With DFT (r2SCAN), we obtain for Hg2Mo2O7 in P2/c a unit-cell volume (22 atoms) of 335.3 Å³ and a volume per atom of 15.24 Å³. With r2SCAN+rVV10, we obtain for AuBe5-type ZrCu5 a conventional cell volume (24 atoms) of 314.2 Å³.